r2SCAN gives trigonal NbNi$_{2}$Rh$_{3}$Al$_{2}$ in P3m1 a unit-cell volume of 111.6 Å³, a number of formula units Z of 1 and a volume per atom of 13.95 Å³.

r2SCAN+rVV10 predicts that PdReCl6 in P-31c has a unit cell volume (16 atoms) of 381.1 Å³.

HSEsol predicts that rhombohedral Mg$_{2}$LuBiO$_{6}$ in R3 has a unit cell volume (hexagonal axes, 30 atoms) of 351.9 Å³ and a volume per atom of 11.73 Å³.

r2SCAN predicts that Sc5Rh6In in Cmmm has a volume of the conventional unit cell of 394.8 Å³ and a number of atoms in the cell of 24.